Computed values

Compound  Symmetry  Case  Theory  Remark  Result
Y2Te3  R-3  -  r2SCAN+rVV10  -  pressure coefficient of the band gap dE_g/dP -102 meV/GPa; calculated volumetric deformation potential of the energy gap 3.57 eV; calculated derivative of the smallest direct gap with respect to ln V 3.63 eV; bulk modulus 35.1 GPa
Cs2KMn3F12 (111) surface  C2/c  F (out of CsF2) termination above F (out of CsF2) and 2 F, from the bulk band edges  r2SCAN+U  -  valence band maximum below the vacuum level 6.60 eV
Na2GeBr2Cl2  Cmmm  +1% uniaxial strain along [010]  DFT-r2SCAN  -  min. optical phonon freq. at Γ (imag. as negative) -34.89 cm^-1; ⟨ε∞⟩ 3.453; isotropically averaged refractive index n(λ → ∞) 1.858
MnPd9Al2  P4/mmm  -  DFT-r2SCAN  -  elastic tensor component C11 208 GPa; elastic tensor component C12 155 GPa; elastic tensor component C13 160 GPa; elastic tensor component C33 205 GPa; elastic tensor component C44 83.2 GPa; elastic tensor component C66 83.7 GPa
C  Fd-3m  Se migration by the vacancy mechanism, diamond-cubic, on C's site, paired with a vacancy of C, charge 0  DFT-HSE06  r2SCAN's barrier changed by +0.40 eV from the smaller supercell to the larger, so it may not be converged in the cell's size; The program warned of excitonic_instability at the lowest form or on the highest hop, so an electronic state may not be the lowest; At the highest saddle the closed shell isn't the lowest electronic state  migration barrier for 3D diffusion 9.12 eV
β-MoSi2  P6222  Pd substituting for Si, 1 in 18  SCAN+rVV10  -  calculated energy gap between occupied and unoccupied states 0.000 eV
Zn13Al2  R-3m  neutral Zn vacancy defect (6-fold site), 30-atom cell  DFT (LDA)  -  density of electronic states g(E) within roughly 0.4 eV on either side of the Fermi level 0.346 states/eV per atom
NaCuHfSe3  Pnma  -  DFT-r2SCAN  -  bulk/shear modulus ratio 2.10; longitudinal acoustic velocity 3.19 km/s; transverse sound velocity 1.72 km/s; Debye sound velocity vD 1.92 km/s; characteristic Debye temperature Θ 203 K; lower limit of lattice thermal conductivity 0.47 W/(m K)
Y4RuCu3  P4/mmm  -  DFT-r2SCAN  -  cell volume per atom 20.5 Å³/atom
ordered W0.5Mo0.5TeS  P-6m2  -  r2SCAN+rVV10  -  first-neighbor distance r(W–S) 2.45 Å; first-neighbor distance r(Mo–Te) 2.69 Å
AgLaOS(102) (P4/nmm) covered by PrMg2(100) (Fd-3m)  -  -  r2SCAN+rVV10  -  shortest film–substrate distance 1.99 Å; interface dipole barrier 0.51 eV
VF3  P21/c  -  r2SCAN+U  -  electron effective mass along [010] 8.4 m_e; me* (3° from [001]) 9.3 m_e
MgAgZnGa2  Cmcm  -  DFT-r2SCAN  metallic, and in good metals electrons carry most of the heat  bulk/shear modulus ratio 3.05; longitudinal acoustic velocity 3.97 km/s; transverse sound velocity 1.90 km/s; Debye sound velocity vD 2.13 km/s; characteristic Debye temperature Θ 245 K; lower limit of lattice thermal conductivity 0.64 W/(m K)
Ir4Sb3AsSe4  R3  -  WC  -  hole effective mass (harmonic mean over directions) 0.416 m_e
Ti8Ir7Al15  Imm2  -  DFT-r2SCAN  -  elastic tensor component C11 314 GPa; elastic tensor component C12 92.4 GPa; elastic tensor component C13 122 GPa; elastic tensor component C22 318 GPa; elastic tensor component C23 112 GPa; elastic tensor component C33 290 GPa
KS3  C2  -  RPA@r2SCAN  doubtful: it includes the strain energy of another functional's geometry  E_form -0.67 eV per atom
Rb2GeS3 (20-1) surface  C2/m  Rb termination above S  r2SCAN+rVV10  -  tensile surface stress τ averaged over in-plane directions 0.3 N/m
SmF3  Pnma  holes  DFT-HSE06  The holes are so heavy that they may hop rather than move in bands, which the calculation assumes  Seebeck coefficient S at T = 600 K and doping concentration 1e+18 cm⁻³ 900 μV K⁻¹; Seebeck coefficient S at T = 600 K and doping concentration 1e+19 cm⁻³ 702 μV K⁻¹; Seebeck coefficient S at T = 600 K and doping concentration 1e+20 cm⁻³ 503 μV K⁻¹; Seebeck coefficient S at T = 600 K and doping concentration 1e+21 cm⁻³ 306 μV K⁻¹
Zn2CoWO6  R3  -  r2SCAN+U  -  electron effective mass 1.80 m_e
ZrTi2Ge  Cmcm  -  DFT-r2SCAN  -  CIELAB lightness L* 76; CIE a* 0.00; color parameter b* 1; C* 1
Pd2Au3CuSn6 (110) surface  C2/m  4.1 Å film  DFT-HSE06  doubtful: it includes the strain energy of another functional's geometry  specific surface energy 0.73 J/m^2
Ag1.75Cu0.25ZnSiS4  Pc  random alloy  DFT-r2SCAN  -  E_form -0.62 eV per atom
Cr2AlB6  P6/mmm  -  DFT-r2SCAN  -  distance between nearest boron atoms 1.70 Å; first-neighbor distance r(Cr–B) 2.31 Å; first-neighbor distance r(Al–B) 2.32 Å
GaNb2S4  Imm2  -  DFT-r2SCAN  -  mean atoms-in-molecules (AIM) charge on Ga 0.69 e; mean atoms-in-molecules (AIM) charge on Nb 1.63 e; mean atoms-in-molecules (AIM) charge on S -0.99 e
MnGe5Cl12  C2/m  -  r2SCAN+U+rVV10  -  electron effective mass 0.59 m_e
Y2ScN3 (10-10) surface  P-3m1  YN termination above ScN, from the bulk band edges  DFT-r2SCAN  -  valence band maximum below the vacuum level 3.40 eV
LaScW2C3  Cm  -  DFT-r2SCAN  -  elastic tensor component C11 267 GPa; elastic tensor component C12 109 GPa; elastic tensor component C13 127 GPa; elastic tensor component C22 241 GPa; elastic tensor component C23 75.9 GPa; elastic tensor component C33 343 GPa
Sc3VN4  P2/c  -  DFT-PBEsol  -  cell volume per atom 10.4 Å³/atom
BaCu2O  P4/nmm  -  DFT-r2SCAN  -  theoretical density 6.62 g/cc; E_compound − E_competing phases 245 meV atom⁻¹; cohesive energy Ec 4.30 eV per atom; DOS at EF 0.22 per eV per atom
BiFeO3  C2/c  -  r2SCAN+U  -  abs(m_spin) on Fe (SOC) 3.92 Bohr magnetons
CrGa2Sb2  Ibam  -  DFT-r2SCAN  -  E_form -0.08 eV per atom
CdTe(110) (F-43m) covered by BaSrTi2O6(100) (I4mm) [perovskite (110)]  -  -  r2SCAN+rVV10  -  work of separation 0.576 J/m^2; shortest film–substrate distance 2.23 Å; interface dipole barrier -0.755 eV